Calculated properties

Q: What does r2SCAN+rVV10 with HSE06 band edges give for interstitial mercury in Hg2MgSe3 in #44 (remark: further charges may be stable)?
A: The transition level above valence band (+2/+1) is 0.95 eV, the transition level below conduction band (+2/+1) is 0.02 eV, the transition level above valence band (+1/0) is 0.96 eV and the transition level below conduction band (+1/0) is 0.01 eV.